First-principles data

Ga4PBiSb2 [No. 25]; LDA; average volume per atom: 26 Å^3/atom
ordered Mg0.75Hg0.25Se [No. 31], conduction electrons; HSE06 + SOC; highest power factor normalised by the relaxation time at 300 K: 1.8 ×10¹⁰ W/(m K² s); highest power factor normalised by the relaxation time at 600 K: 4.9 ×10¹⁰ W/(m K² s); highest power factor normalised by the relaxation time at 900 K: 8.6 ×10¹⁰ W/(m K² s)
Al6ZnAg3 [No. 164]; GGA-PBEsol; average volume per atom: 16 Å^3/atom
AlW4Ta5 [No. 123], (110) surface, 4.6 Å thick film; GGA-PBEsol; theoretical E_gap: 0.0 eV
AlPtLaSi2 [No. 107]; PET-OMat-S (machine-learned potential); lowest zone-centre optic mode frequency (negative when imaginary): 82.16 1/cm
Ni2PdB [No. 63]; r²SCAN; formation energy from the elements: -0.2 eV atom⁻¹
ordered Hf0.5Ti0.5B2 [No. 71]; r²SCAN; Hf 5d partial density of states at the Fermi level per eV per Hf atom: 0.15; Ti 3d partial density of states at the Fermi level per eV per Ti atom: 0.34; B 2p partial density of states at the Fermi level per eV per B atom: 0.030
AuPt4Ba2Ge3 [No. 115]; r²SCAN; spectral width of the indefinite-permittivity range: 0.00 eV; average interband dielectric loss factor ε″ over the 800–2500 nm band: 32
Ni3Rh2 [No. 71]; BEEF-vdW (remark: doubtful); net spin moment: 0.6 μB/atom
Co19Si8B4 [No. 5], (100) surface; r²SCAN; work function: 4.8 eV
Fe8TaHf3 [No. 160]; r²SCAN + SOC; spin magnetisation: 1.02 T
YRh2Au [P4/mmm]; r²SCAN; interband contribution to ε_2 at 3 eV: 20; interband contribution to ε_2 at 5 eV: 9.8
LaMgFeSnO6 [Pc]; r²SCAN+U and HSE06; wavenumber of the highest-lying longitudinal polar phonon: 733 1/cm
CaRuB4 [Cmmm]; r²SCAN; absorption cross section per unit volume of a small sphere in water from 400 to 700 nm: 13 μm²/μm³; absorption cross section per unit volume of a small sphere in water from 700 to 1350 nm: 5.0 μm²/μm³
Al2GeO4 [No. 40], conduction electrons; HSE06 + SOC; Seebeck coefficient at 600 K and a carrier concentration of 1e+18 cm⁻³: -648 uV/K; Seebeck coefficient at 600 K and a carrier concentration of 1e+19 cm⁻³: -452 uV/K; Seebeck coefficient at 600 K and a carrier concentration of 1e+20 cm⁻³: -267 uV/K; Seebeck coefficient at 600 K and a carrier concentration of 1e+21 cm⁻³: -113 uV/K
CoYC [No. 131], double counting: fixed, kelvin: 600; r²SCAN+DMFT at 600 K with a fixed double counting; minimum of the magnetic-ion character at the VBM and at the CBM (DMFT, 0 if gapless or if the gap is set by a wide band): 0.00 %